According to r²SCAN+rVV10, Al₃Sc(111)/rock salt-structured TaN(001) (remark: this method failed its lab check) has a Young's contact angle of 62 °. According to DD-RSH-CAM, substitutional Zr on the Sc site in YScO₃ in Ibca (8c site (0.46, 0, 0.25)) has an ε(2−/3−) − Ev of 6.64 eV and an Ec − ε(2−/3−) of 0.30 eV. According to r²SCAN+rVV10, Ba₈GaN₂ in C2/m has a shear modulus G of 2.3 GPa, a tensile modulus of 6.0 GPa, a ν of 0.31, a D_calc of 3.51 g/cc, a bulk modulus B of 4.5 GPa and a universal elastic anisotropy index of 9.1. According to r²SCAN, CmNi₂Pt₃ in P6/mmm has a M_tot of 6.94 μB per formula unit, a spontaneous magnetization of 0.82 T and a spin polarisation P(EF) of 6 %. At the r²SCAN level, NpZr3N6 in R-3 shows an elastic stiffness C11 of 341 GPa, an elastic stiffness C12 of 137 GPa, an elastic stiffness C13 of 159 GPa, an elastic stiffness C33 of 307 GPa, an elastic stiffness C44 of 78.4 GPa and an elastic stiffness C14 of -5.6 GPa. According to r²SCAN, LiCu₃MnTe₄ in P4̄3m has a DOS(EF) (with SOC) of 0.46 per eV per atom. According to HSE, Mg₅(BO₃)₃F in Pnma has a calculated smallest direct band-gap energy Eg,dir of 7.56 eV and a calculated E_gap with SO coupling of 7.27 eV. According to r²SCAN, a (1 0 0)-oriented surface of Bi₂(SO₄)₃ in C2/c (outermost layer O, subsurface O) has a surface energy γ of 0.4 J/m². According to MACE-MPA-0 (machine-learned potential), MoCo₂ in Cmcm has a lowest Γ-point phonon frequency excluding acoustic modes (imaginary reported as negative) of 96.70 cm-1. At the r²SCAN level, Mg₂ZnCrN₄ in I4̄2m shows a volume per atom of 12 A^3/atom. At the r²SCAN level, HfV5Ga6 in Cmmm shows a mean atoms-in-molecules (AIM) charge on Hf of 1.08 e, a mean atoms-in-molecules (AIM) charge on V of 0.63 e and a mean atoms-in-molecules (AIM) charge on Ga of -0.70 e. According to rVV10, substitutional I on the S site (site 1 of 6) in WVS₃Se in P3m1 (sublattice concentration 1/18) has a D(E) averaged from about 0.4 eV below to about 0.4 eV above EF of 0.340 states/eV per atom, a spin polarization near EF of -29.24 %, a net spin magnetic moment per cell of 4.298 μB and a largest local spin magnetic moment μ_spin of 0.661 μB. At the r²SCAN+U level, ZnFeP₂O₇ in P1̄ shows a maximum integrated spin magnetization within an atomic sphere of 3.36 μB. At the r²SCAN with HSE06 band edges level, substitutional Cl on the O site in Hg₆Si₂O₇ in C2/m (8j, frac. coords. 0.19 0.18 0.26, atomic μ fixed by the host's decomposition phases) shows an energy of formation for net charge +1 with the electron chemical potential at the VBM of 1.20 eV, an energy of formation for net charge 0 with the electron chemical potential at the VBM of 3.10 eV and an energy of formation for net charge -1 with the electron chemical potential at the VBM of 4.78 eV. According to r²SCAN with HSE06 band edges, a vacancy on the Ag sublattice in AgIr(SO₄)₂ in C2/m (remark: further charges may be stable) has a zero-phonon energy for electron capture at a centre of charge 0 of 2.72 eV, a Franck-Condon shift dFC for capture of an electron by a center of charge 0 of 0.57 eV, a mean phonon energy ħω for electron capture at q = 0 of 107 meV, a lower bound on the electron–phonon coupling strength (Huang–Rhys S) for electron capture at defect charge 0 of 5.4, a classical electron capture barrier for charge state 0 of 2.01 eV and a luminescence peak if a centre of charge 0 captures an electron radiatively of 2.15 eV. At the r²SCAN+rVV10 level, Sr₂NiSO₆ in I4/m shows a largest local spin magnetic moment μ_spin of 1.711 μB. At the r²SCAN level, Ca2Ir2In3 in C2/m shows an imaginary part of the dielectric constant due to interband transitions at 0.5 eV of 49, an imaginary part of the dielectric constant due to interband transitions at 0.75 eV of 37, an imaginary part of the dielectric constant due to interband transitions at 1 eV of 30, an imaginary part of the dielectric constant due to interband transitions at 1.25 eV of 23, an imaginary part of the dielectric constant due to interband transitions at 1.5 eV of 21 and an imaginary part of the dielectric constant due to interband transitions at 2 eV of 13. At the r²SCAN level, ordered Zr₀.₇₅Ti₀.₂₅N in Pm3̄m (remark: the magnetic order is undecided) shows a maximum local magnetic moment of 0.28 μB, a spontaneous magnetization of 0.00 T, a Fermi-level spin polarization magnitude of 0.00 % and an energetic preference for ferromagnetism over the lowest-lying alternative ordering of -3 meV per magnetic atom. At the r²SCAN level, Sc₄Pt₅Cu in P4/mmm shows an energy width ΔE of the hyperbolic window of 0.00 eV and a mean imaginary part of the interband dielectric function from 800 to 2500 nm of 23. At the r²SCAN level, parkerite-type Rh₃Bi₂Se₂ shows a DOS(EF) (with SOC) of 0.49 per eV per atom. According to r²SCAN+rVV10, HfS₂ in P6₃/mmc has a percentage change in lattice constant a for a volume change of 1% of 0.11 and a percent expansion of the c axis for 1% volume expansion of 0.79. At the r²SCAN+rVV10 with HSE06 band edges level, cubic YPt₂(110) on a cubic AlSb(110) substrate (remark: this method failed a lab check: a barrier's change between two metals on one substrate) shows an electron barrier height of 1.01 eV and a hole barrier height of 0.542 eV. At the r²SCAN level, Sr₂NiAgN in P4/mmm shows a volume-normalized absorption cross section of a small nanosphere in water (400–700 nm) of 27 μm²/μm³ and a volume-normalized absorption cross section of a small nanosphere in water (700–1350 nm) of 7.8 μm²/μm³. At the r²SCAN level, SrAg₄Zn₂ in I4/mmm shows a strontium electric field gradient (Vzz) of -1.64 ×10²¹ V/m², an asymmetry parameter η of the Sr EFG tensor of 0.00, a modulus of the strontium nuclear quadrupole coupling e²Qq/h of 12.1 MHz, a highest pure quadrupole resonance frequency of strontium of 2.02 MHz, a silver electric field gradient (Vzz) of 6.80 ×10²¹ V/m² and an asymmetry parameter η of the Ag EFG tensor of 0.66.